Task: estimate the r²SCAN+rVV10 result for tetragonal Ca<sub>4</sub>GeSe<sub>5</sub> (I4, no. 79) (300 K).
Answer: median MFP of heat-carrying phonons 14 nm, κ-weighted median phonon speed 2.3 km/s and τ<sub>median</sub> of heat-conducting phonons 6.2 ps